DFT results

compound & space group & theory & unit cell volume (hexagonal axes, 12 atoms) [Å³] \\
\hline
In1 N2 Y1 & R-3m & DFT (LDA) & 155.6 \\